First-principles data

PBEsol gives ScZrRuIr(110) surface (space group F-43m) (9.1 Å film) (remark: doubtful) a density of states within about 0.2 eV of the Fermi level of 0.690 states/eV per atom.
r2SCAN gives TaSn2 (space group I4/mcm) a mean Bader charge (Ta) of 0.58 e and a mean Bader charge (Sn) of -0.29 e.
rVV10 gives a two-dimensional structure of AuHS (space group Aem2) (2 layers) a cleavage energy of 0.4 J/m².
r2SCAN predicts that Nb8PdSi2Sb4 (space group I-42m) has a volume of 18 Å³ per atom.